Simulation summary

monoclinic NaN₃ | MACE-MPA-0 (machine-learned potential) (remark: doubtful) | volume of the unit cell (8 atoms) 128.2 Å³
Sm2Bi2Ti3O12 [I4/mmm] | HSE06 | volume of the unit cell (38 atoms) 467.4 Å³
Ca₂ICl₃ [Cm] | rVV10 | volume of the unit cell 753.6 Å³ | number of formula units Z 4
gold chromium oxide Au₃Cr₇O₁₂ [P3̄1m] | r2SCAN+U | volume of the unit cell 246.6 Å³ | number of atoms in the cell 22
Cu₂SiSe₃ [Cm] | PET-OMAD-S (machine-learned potential) | volume of the unit cell 243.6 Å³ | number of atoms in the cell 12
Mg-Ag compound MgAg [R3̄m] | EAM (force field) (remark: doubtful: it relaxed to a cell whose proportions differ from the given one's by over 8%) | volume of the unit cell (hexagonal axes, Z = 3) 116.8 Å³
Ru-Co-Cu-Ni compound Ru₆Co₆CuNi₃ [Fmm2] | r2SCAN | volume of the unit cell (64 atoms) 768.5 Å³
La₈Te₃S₉ [C2] | PBEsol | volume of the unit cell 1286 Å³ | number of formula units Z 2
Ba-Zn-Cd compound Ba₂ZnCd [Fm3̄m] | SevenNet-0 (machine-learned potential) | volume of the unit cell 595.9 Å³ | number of formula units Z 4
10H-ZnS | r2SCAN | volume of the unit cell (Z = 10) 391.0 Å³ | volume per atom 19.55 Å³
Ca-Mn-Al compound Ca₃Mn₂Al₇ [R3̄m] | PBE | volume of the unit cell (hexagonal axes, Z = 3) 709.2 Å³
AuAg2In [P-3m1] | PBE | volume of the unit cell (Z = 1) 77.10 Å³ | volume per atom 19.28 Å³